Simulation summary

Calculations on a PaOBr3(001)/GaAs(110) heterostructure with r²SCAN+rVV10 with HSE06 band edges yield a ΔE_v (film relative to the substrate) of -2.20 eV and a ΔE_c (film relative to the substrate) of -0.70 eV.

With r²SCAN+rVV10 with HSE06 band edges, we obtain for I-42d MgGeAs2(110) on Pnma GeS(100) a ΔE_v (film relative to the substrate) of -0.152 eV and a ΔE_c (film relative to the substrate) of -0.327 eV.

With r²SCAN+rVV10 with HSE06 band edges, we obtain for a NaCl(110)/AlGa3N4(010) [wurtzite (11-20)] heterostructure a ΔE_v (film relative to the substrate) of -2.74 eV and a ΔE_c (film relative to the substrate) of 0.211 eV.

Calculations on a NaBr(110)/Li2Se(110) heterostructure with r²SCAN+rVV10 with HSE06 band edges yield a ΔE_v (film relative to the substrate) of -1.94 eV and a ΔE_c (film relative to the substrate) of -0.282 eV.

Calculations on a trigonal SiO2(10-10)/Si2N2O(110) heterostructure with r²SCAN+rVV10 with HSE06 band edges yield a ΔE_v (film relative to the substrate) of -1.24 eV and a ΔE_c (film relative to the substrate) of -0.0315 eV.

Calculations on a ZnPdF6(01-12)/rhombohedral LaAlO3(0001) heterostructure with r²SCAN+rVV10 with HSE06 band edges yield a ΔE_v (film relative to the substrate) of -1.39 eV and a ΔE_c (film relative to the substrate) of -2.74 eV.

Calculations on an InGaP2(001) [zincblende (100)]/PrOCl(001) heterostructure with r²SCAN+rVV10 with HSE06 band edges (remark: 4f levels left out) yield a ΔE_v (film relative to the substrate) of 2.66 eV and a ΔE_c (film relative to the substrate) of -1.45 eV.

With r²SCAN+rVV10 with dielectric-dependent hybrid r²SCAN band edges, we obtain for a CdSnAs2(110)/AlInAs2(112) [zincblende (110)] heterostructure, lattice match 2 (remark: not checked against measurements) a ΔE_v (film relative to the substrate) of 0.32 eV and a ΔE_c (film relative to the substrate) of -1.09 eV.

With r²SCAN+rVV10 with HSE06 band edges, we obtain for an AlP(110)/Zn2V2O7(021) heterostructure a ΔE_v (film relative to the substrate) of 2.11 eV and a ΔE_c (film relative to the substrate) of 0.92 eV.

Calculations on a PbS(111)/RbNdO2(0001) heterostructure with r²SCAN+rVV10 with HSE06 band edges (remark: 4f levels left out) yield a ΔE_v (film relative to the substrate) of 2.47 eV and a ΔE_c (film relative to the substrate) of -1.87 eV.

Calculations on a Si(100)/ZrMo2O8(001) heterostructure with r²SCAN+rVV10 with HSE06 band edges yield a ΔE_v (film relative to the substrate) of 3.31 eV and a ΔE_c (film relative to the substrate) of 0.10 eV.

With r²SCAN+rVV10 with HSE06 band edges, we obtain for a LaScO3(111)/SnSe(100) [Pnma] heterostructure a ΔE_v (film relative to the substrate) of -2.71 eV and a ΔE_c (film relative to the substrate) of 2.15 eV.